hexagonal Nb2CuAl3 (P6_3/mmc) by r²SCAN → stiffness coefficient c11 322 GPa, stiffness coefficient c12 69.2 GPa, stiffness coefficient c13 84.8 GPa, stiffness coefficient c33 342 GPa, stiffness coefficient c44 117 GPa
tetragonal Y2CoNi3P4 (P-4m2) by r²SCAN → stiffness coefficient c11 231 GPa, stiffness coefficient c12 101 GPa, stiffness coefficient c13 114 GPa, stiffness coefficient c33 258 GPa, stiffness coefficient c44 94.6 GPa, stiffness coefficient c66 72.6 GPa
monoclinic Ba2Ga2SiO7 (P2_1) by r²SCAN → stiffness coefficient c11 141 GPa, stiffness coefficient c12 63.6 GPa, stiffness coefficient c13 62.3 GPa, stiffness coefficient c22 163 GPa, stiffness coefficient c23 73.5 GPa, stiffness coefficient c33 161 GPa
MoMnAs (F-43m) by r²SCAN → stiffness coefficient c11 357 GPa, stiffness coefficient c12 151 GPa, stiffness coefficient c44 87.7 GPa
rhombohedral Sc5Ti3N8 (R-3m) by r²SCAN → stiffness coefficient c11 491 GPa, stiffness coefficient c12 118 GPa, stiffness coefficient c13 118 GPa, stiffness coefficient c33 499 GPa, stiffness coefficient c44 187 GPa, stiffness coefficient c14 1.6 GPa
monoclinic C3H6KNO5 (P2_1/c) by r2SCAN+rVV10 → stiffness coefficient c11 74.9 GPa, stiffness coefficient c12 19.3 GPa, stiffness coefficient c13 16.0 GPa, stiffness coefficient c22 27.7 GPa, stiffness coefficient c23 21.4 GPa, stiffness coefficient c33 35.7 GPa
Ti5Ru6Zn (Immm) by r²SCAN → stiffness coefficient c11 359 GPa, stiffness coefficient c12 141 GPa, stiffness coefficient c13 177 GPa, stiffness coefficient c22 397 GPa, stiffness coefficient c23 142 GPa, stiffness coefficient c33 359 GPa
orthorhombic Ti5Ag (Cmmm) by r²SCAN → stiffness coefficient c11 155 GPa, stiffness coefficient c12 95.3 GPa, stiffness coefficient c13 93.7 GPa, stiffness coefficient c22 141 GPa, stiffness coefficient c23 99.0 GPa, stiffness coefficient c33 151 GPa
double perovskite tricalcium tellurate by r²SCAN → stiffness coefficient c44 72.5 GPa, stiffness coefficient c55 60.6 GPa, stiffness coefficient c66 74.8 GPa, stiffness coefficient c15 -1.9 GPa, stiffness coefficient c25 -15.7 GPa, stiffness coefficient c35 19.1 GPa
tetragonal PtAu2Zn3 (P4/mmm) by r²SCAN → stiffness coefficient c11 156 GPa, stiffness coefficient c12 154 GPa, stiffness coefficient c13 144 GPa, stiffness coefficient c33 159 GPa, stiffness coefficient c44 52.2 GPa, stiffness coefficient c66 44.8 GPa
Dy(OH)2Cl (P21/m) by r2SCAN+rVV10 → stiffness coefficient c11 114 GPa, stiffness coefficient c12 53.6 GPa, stiffness coefficient c13 18.4 GPa, stiffness coefficient c22 165 GPa, stiffness coefficient c23 51.8 GPa, stiffness coefficient c33 102 GPa
Sr16Mn8O29 (P1) by r2SCAN+U → stiffness coefficient c24 4.5 GPa, stiffness coefficient c25 0.8 GPa, stiffness coefficient c26 -6.5 GPa, stiffness coefficient c34 4.0 GPa, stiffness coefficient c35 1.6 GPa, stiffness coefficient c36 -1.8 GPa
orthorhombic ScNbO4 (scandium orthoniobate) (Pnc2) by r²SCAN → stiffness coefficient c44 65.2 GPa, stiffness coefficient c55 59.5 GPa, stiffness coefficient c66 100 GPa
α-cupric iodate by r²SCAN → stiffness coefficient c46 1.0 GPa
Ta3B4 (Immm) by r²SCAN → stiffness coefficient c44 262 GPa, stiffness coefficient c55 210 GPa, stiffness coefficient c66 265 GPa
Ba3Cu2Sn4 (C2/m) by r²SCAN → stiffness coefficient c46 0.5 GPa